DFT (r2SCAN) run on Ca2Cs2Si3O9 in Pc, no. 7 finished: m_e* at 16° from the ab-plane normal = 0.47 m0, m_e* along b = 0.48 m0, electron effective mass at 16° from the a axis = 0.54 m0
r²SCAN+rVV10 run on C18H17BrO2S in P-1, no. 2 finished: effective electron mass along a direction 17° from [010] = 7.5 m0, electron mass 30° off the [10−1] direction = 15 m0, electron mass 15° off the [1−11] direction = 21 m0
r²SCAN+U run on Ti4Ba3O9 in C2, no. 5 finished: electron m* at 4° relative to the c axis = 1.9 m0, m_e* along b = 3.3 m0, electron eff. mass (4° off the (100) normal) = 24 m0
r²SCAN+rVV10 run on V2O9Se2 in P21/c, no. 14 finished: electron mass 17° off the [101] direction = 3.1 m0, m_e* along b = 9.3 m0, electron mass 19° off the [10−1] direction = 15 m0
DFT (r2SCAN) run on AgB2S4O16 in P-1 finished: electron mass 18° off the [01−1] direction = 8.3 m0, electron mass 12° off the [111] direction = 23 m0
DFT (r2SCAN) run on CuCeNTe in P4/nmm, no. 129 finished: in-plane electron effective mass m*_ab = 9.0 m0, electron effective mass along c = 7.1 m0
r²SCAN+rVV10 run on Rb3LaPu2S6 in C2/m finished: electron effective mass along the a axis = 7.5 m0, m_e* along b = 8.3 m0
r²SCAN+U run on FeCm2SbO7 in Imma, no. 74 finished: electron effective mass along c = 2.0 m0, electron effective mass along the a axis = 2.4 m0, m_e* along b = 2.7 m0
r²SCAN+rVV10 run on CsLuMgSe3 in Cmcm finished: electron effective mass along the a axis = 0.24 m0, electron effective mass along c = 1.1 m0, m_e* along b = 1.2 m0
r²SCAN+U run on GaVF4 in C2/c finished: electron effective mass at 10° from the a axis = 11 m0, m_e* along b = 28 m0, m_e* at 10° from the ab-plane normal = 32 m0
DFT (r2SCAN) run on PuZnPb2O8 in C2/m, no. 12 finished: m_e* at 2° from the ab-plane normal = 1.0 m0, electron effective mass at 2° from the a axis = 11 m0, m_e* along b = 12 m0
r²SCAN+U+rVV10 run on VRb3Br7 in Cm, no. 8 finished: electron effective mass along the a axis = 1.6 m0, m_e* along b = 2.0 m0, m_e* (⊥ ab) = 40 m0